Calculations on Ti$_2$V$_2$SiC$_2$ (C2/m) with GGA-PBEsol (remark: doubtful: the cell and its end members may not have kept one structure) yield a ΔH$_{mix}$ relative to Ti$_2$V$_2$C$_3$ (C2/m) and Ti$_2$V$_2$Si$_3$ (C2/m) of 176.4 meV atom⁻¹.